Calculated properties

When the orthorhombic P2O5(100)/cubic ZnSe(110) interface is calculated with r2SCAN+rVV10 with HSE06 band edges, the valence offset (film less substrate) is -4.91 eV and the conduction offset (film less substrate) is 0.36 eV.
When the orthorhombic LiC(112)/rock-salt MgO(100) interface is calculated with r2SCAN+rVV10 with HSE06 band edges, the valence offset (film less substrate) is -0.124 eV and the conduction offset (film less substrate) is -2.17 eV.
When Pnma SrCaSn(100) on P63/mmc LiO(0001) is calculated with r2SCAN+rVV10 with HSE06 band edges, the valence offset (film less substrate) is 2.62 eV and the conduction offset (film less substrate) is -1.12 eV.
We ran r2SCAN+rVV10 with HSE06 band edges on the rhombohedral LaAlO3(10-14)/cubic GaP(110) interface and found that its valence offset (film less substrate) is -3.46 eV and its conduction offset (film less substrate) is -0.429 eV.
When Cmce LaOS(110) on Pnma CuSbS2(001) is calculated with r2SCAN+rVV10 with HSE06 band edges, the valence offset (film less substrate) is 0.01 eV and the conduction offset (film less substrate) is 0.88 eV.
When the cubic SrTiO3(110)/cubic GaP(110) interface is calculated with r2SCAN+rVV10 with HSE06 band edges, the valence offset (film less substrate) is -3.07 eV and the conduction offset (film less substrate) is -1.94 eV.
We ran r2SCAN+rVV10 with HSE06 band edges on the tetragonal InGaAs2(100) [zincblende (110)]/orthorhombic Ba2PdF6(100) interface and found that its valence offset (film less substrate) is 3.27 eV and its conduction offset (film less substrate) is -0.196 eV.
We ran r2SCAN+rVV10 with HSE06 band edges on the chalcopyrite CaGeN2(110)/monoclinic LaNbO4(22-1) interface and found that its valence offset (film less substrate) is 1.69 eV and its conduction offset (film less substrate) is 0.44 eV.
We ran r2SCAN+rVV10 with dielectric-dependent hybrid r2SCAN band edges on F-43m CuBr(110) on P-4m2 AlInP2(112) [zincblende (110)], fit 2 (remark: not checked against measurements) and found that its valence offset (film less substrate) is -0.28 eV and its conduction offset (film less substrate) is 0.03 eV.
When I-42d CdSiAs2(101) on Fm-3m MgO(100) is calculated with r2SCAN+rVV10 with HSE06 band edges, the valence offset (film less substrate) is 1.99 eV and the conduction offset (film less substrate) is -3.25 eV.
When the rhombohedral RbNdSe2(0001)/monoclinic PbTi3O7(001) interface is calculated with r2SCAN+rVV10 with HSE06 band edges (remark: 4f levels left out), the valence offset (film less substrate) is 2.55 eV and the conduction offset (film less substrate) is 1.77 eV.
We ran r2SCAN+rVV10 with HSE06 band edges on P4/nmm LaOCl(001) on R3m InSe(0001) and found that its valence offset (film less substrate) is -2.28 eV and its conduction offset (film less substrate) is 2.20 eV.